Formula & Symmetry & Functional & Net magnetic moment [μB/formula unit] \\
\hline
CaTiN$_2$ & I4$_1$/amd & r²SCAN & 0.00 \\